Simulation summary

We ran r2SCAN+rVV10 on PdLu2 (space group I4/mmm) and found that its volume of the unit cell is 135.6 Å³, its number of atoms in the cell is 6 and its volume per atom is 22.60 Å³. When Fe2MgO3 (space group C2/c) is calculated with r2SCAN+U, the cell volume is 239.3 Å³ and the number of formula units Z is 4. When MgAm2VO6 (space group C2/m) is calculated with r2SCAN+U, the conventional cell volume is 231.8 Å³ and the number of formula units Z is 2. When CuZr3P (space group Cmcm) is calculated with r²SCAN, the cell volume is 393.3 Å³, the number of formula units Z is 4 and the volume per atom is 19.67 Å³.